| formula | space group | theory | result |
|---|---|---|---|
| tetragonal VIr4Ga3 | I4/mmm | DFT (r2SCAN) | unit cell volume (Z = 2) 222.2 Å³; volume per atom 13.89 Å³ |
| cubic RuSi | F-43m | DFT (r2SCAN) | volume of the conventional unit cell 147.7 Å³; number of formula units Z 4 |
| LiSmO2 | Pnma | DFT (PBEsol) | volume of the conventional unit cell 186.7 Å³; number of atoms in the cell 16 |
| tetragonal PdRhGeO6 | P42nm | DFT (r2SCAN) | unit-cell volume 182.0 Å³; number of formula units Z 2 |
| orthorhombic TiO(OH)2 | Amm2 | r2SCAN+D4 | conventional cell volume 103.3 Å³; number of atoms in the cell 12; volume per atom 8.610 Å³ |
| trigonal Zr2HfN3 | P-3m1 | WC | cell volume V (6 atoms) 70.61 Å³; volume per atom 11.77 Å³ |
| rhombohedral KAgPtCl6 | R3 | r2SCAN+rVV10 | conventional cell volume (hexagonal axes, 27 atoms) 684.2 Å³ |
| cubic AcHO | P-43m | DFT (r2SCAN) | unit-cell volume 214.1 Å³; number of formula units Z 4 |
| monoclinic Rb4H4TeSSe2 | Cm | optPBE-vdW | conventional cell volume (Z = 2) 729.3 Å³; volume per atom 30.39 Å³ |
| tetragonal Ti4Co2Al3Ga3 | I4/mmm | BLYP | volume of the conventional unit cell (24 atoms) 362.6 Å³ |
| tetragonal CrFeAl | I4mm | DFT (r2SCAN) | unit cell volume 75.78 Å³; number of formula units Z 2; volume per atom 12.63 Å³ |
| tetragonal Pt4Si | P4/mmm | DFT (r2SCAN) | volume of the conventional unit cell 307.6 Å³; number of atoms in the cell 20 |
| CrPt6Mn | P4/mmm | SevenNet-l3i5 (machine-learned potential) | volume of the conventional unit cell 121.4 Å³; number of atoms in the cell 8 |
| BaSrF2 | R-3m | DFT (PBEsol) | unit cell volume (hexagonal axes, 12 atoms) 329.4 Å³ |
| B4 ZnO | - | DFT (LDA) | unit cell volume (4 atoms) 46.07 Å³ |
| α-alane (AlH3) | - | PET-OMat (a learned potential that was trained on PBE), at its own relaxed structure and not DFT's | unit-cell volume (hexagonal axes) 209.8 Å³; number of atoms in the cell 24 |
| rhombohedral Au3VSe3S | R3m | DFT (PBE) | volume of the unit cell (hexagonal axes, Z = 3) 655.7 Å³ |
| NaSrIn3P4 | P-43m | PET-OMAD-S+D3(BJ) (machine-learned potential) | volume of the unit cell 236.4 Å³; number of atoms in the cell 9; volume per atom 26.27 Å³ |
| rhombohedral TaNbMo3 | R3m | vdW-DF-cx | unit-cell volume (hexagonal axes, Z = 3) 244.0 Å³; volume per atom 16.26 Å³ |
| C15 YFe2 | - | rev-vdW-DF2 | cell volume (24 atoms) 372.7 Å³; volume per atom 15.53 Å³ |
| hexagonal AuMg5 | P-62m | DFT (r2SCAN) | conventional cell volume 119.1 Å³; number of formula units Z 1; volume per atom 19.86 Å³ |
| CoMo2 | Fmmm | MACE-MPA-0 (machine-learned potential) | conventional cell volume 167.1 Å³; number of atoms in the cell 12 |
| trigonal MgCd2Zn3O6 | P3m1 | hybrid DFT (HSE06) | volume of the unit cell 160.5 Å³; number of formula units Z 1 |
| tetragonal Ti3Co2Zn | P4/mmm | DFT (PBEsol) | unit-cell volume (Z = 1) 80.01 Å³ |
| cubic Cs2AgSnBr6 | Fm-3m | r2SCAN+rVV10 | unit-cell volume (Z = 4) 1345 Å³ |
| monoclinic Tl3AsSeS2 | Cm | DFT (r2SCAN) | conventional cell volume (Z = 2) 400.5 Å³ |
| Cr4Fe | C2/m | DFT (PBEsol) | unit cell volume 110.2 Å³; number of formula units Z 2 |
| rhombohedral TlAsSe2 | R3m | DFT (LDA) | conventional cell volume (hexagonal axes, Z = 3) 291.0 Å³ |
| Zr3HfO8 | Pmm2 | SevenNet-l3i5 (machine-learned potential) | unit-cell volume (12 atoms) 139.6 Å³ |
| RbBSe3 | P21/c | PET-OMat-S (machine-learned potential) | volume of the unit cell 582.1 Å³; number of atoms in the cell 20 |
| rhombohedral InGa4Al3P8 | R3m | DFT (r2SCAN) | cell volume (hexagonal axes, 48 atoms) 1009 Å³ |
| YGaSe3 | P3m1 | DFT (LDA) | conventional cell volume 125.5 Å³; number of atoms in the cell 5 |